formula	symmetry	functional	remark	magnetic moment per formula unit [μB]
Cu₆₃Sn	Fm3̄m, #225	r²SCAN	-	0.00
Ag₂BiSe₂	P3̄m1, #164	r²SCAN	-	0.00
Ru₄NiPd₃Si₄	I4̄2m, #121	PBEsol	another spin order may be lower	1.26
2H-LiNbS₂	-	r²SCAN+rVV10	-	0.00
Li₂FeS₂O₈	P2₁/c, #14	PBE+U	-	0.00
InAl₃P₄	P6₃mc, #186	r²SCAN	-	0.00
CoAgAl₂	P4/mmm, #123	PBE	other calculations of this phase find no net moment	0.54
Co₅BiO₁₂	C2/m, #12	LDA	another spin order may be lower	3.12
La2PdSb2	P63mc	r²SCAN+rVV10	-	0.00
K₂Zn₁₃Te₁₄	P4̄m2, #115	r²SCAN+rVV10	-	0.00
MnGaO₃	P6₃/mmc, #194	r²SCAN	another spin order may be lower	4.0
SrCoS₂O₈	C2/m, #12	r²SCAN+rVV10	another spin order may be lower	3.0
CoFe₃	P4/mmm, #123	PBEsol	-	9.10
CaY2Se4	P2/m	r²SCAN+rVV10	-	0.00
Sr₂GeP₄	Fdd2, #43	r²SCAN	-	0.00
K₆Cu₂SnAs₄	I222, #23	r²SCAN	-	0.00